Q: What does r2SCAN+rVV10 give for VBr2 (P312)?
A: The net moment m per formula unit is 1.00 μB.

Q: What does r2SCAN give for AgVI<sub>4</sub> (#5)?
A: The net moment m per formula unit is 0.00 μB.

Task: estimate the HSE06 result for LuHfVB<sub>6</sub> (#55).
Answer: net moment m per formula unit 0.00 μB

Q: What does r2SCAN+rVV10 give for Li<sub>2</sub>MgHfS<sub>4</sub> (#119)?
A: The net moment m per formula unit is 0.00 μB.

Task: estimate the r2SCAN result for WOs<sub>3</sub>B<sub>8</sub> (#194).
Answer: net moment m per formula unit 0.00 μB

Task: estimate the OFR2 result for KSmF<sub>4</sub> (#62) (remark: other calculations of this phase find no net moment).
Answer: net moment m per formula unit 5.00 μB

Task: estimate the r2SCAN result for MnPd<sub>3</sub> (#139).
Answer: net moment m per formula unit 0.00 μB

Task: estimate the r2SCAN result for Si<sub>3</sub>H<sub>4</sub> (#122).
Answer: net moment m per formula unit 0.00 μB

Q: What does r2SCAN give for SrCu<sub>2</sub>As<sub>2</sub> (#129)?
A: The net moment m per formula unit is 0.00 μB.

Task: estimate the r2SCAN result for RbCuTe (#63).
Answer: net moment m per formula unit 0.00 μB

Task: estimate the r2SCAN result for TlPbLaSe<sub>6</sub> (#97).
Answer: net moment m per formula unit 0.00 μB

Task: estimate the SCAN result for B2 RuAl (#221).
Answer: net moment m per formula unit 0.00 μB

Task: estimate the r2SCAN+rVV10 result for baddeleyite-type NbON (#14).
Answer: net moment m per formula unit 0.00 μB

Q: What does PBE+U give for GdMn5P3 (Cmcm) (remark: another spin order may be lower)?
A: The net moment m per formula unit is 2.0 μB.

Task: estimate the r2SCAN result for Ca<sub>2</sub>Mg<sub>5</sub>Pd<sub>3</sub> (#127).
Answer: net moment m per formula unit 0.00 μB

Q: What does PBEsol give for Fe5Pd (P-3m1)?
A: The net moment m per formula unit is 13.59 μB.